DFT results

crystal, space group, method, result
Pb3Hg2Se5, R3m, r2SCAN+rVV10, conventional cell volume (hexagonal axes) 1030 Å³; number of atoms in the cell 30
SrPo, Fm-3m, r2SCAN, conventional cell volume 322.2 Å³; number of atoms in the cell 8
GeSc2S2Te2, R3m, rev-vdW-DF2, "conventional cell volume (hexagonal axes, Z = 3) 552.2 Å³"
LiBC, R3m, vdW-DF3-opt2, conventional cell volume (hexagonal axes) 72.99 Å³; number of atoms in the cell 9
Ag5Ni3, P2/m, r2SCAN, conventional cell volume 117.1 Å³; number of atoms in the cell 8; volume per atom 14.63 Å³
PuOF, P4/nmm, LDA+U, conventional cell volume 86.81 Å³; number of atoms in the cell 6; volume per atom 14.47 Å³
ZrTiGeSi3, C2, PBEsol, conventional cell volume (12 atoms) 185.7 Å³
Sn2GeBr5, P-3m1, r2SCAN+rVV10, conventional cell volume 525.3 Å³; number of atoms in the cell 16